With r2SCAN meta-GGA, we obtain for Y6Ru2Bi (Immm) a total spin magnetic moment with spin-orbit coupling of 0.15 μB per formula unit.
Calculations on CaNiAl4 (Pmma) with r2SCAN meta-GGA yield a volume of 17.4 A^3/atom.
With r2SCAN meta-GGA, we obtain for Ca2Ag4In5 (Immm) an interband part of Im ε(ω) at a photon energy of 3 eV of 9.3 and an interband part of Im ε(ω) at a photon energy of 5 eV of 3.3.
Calculations on MgSc₂V₂O₈ (No. 5) with HSE06 hybrid DFT yield a computed min. direct gap of 2.91 eV.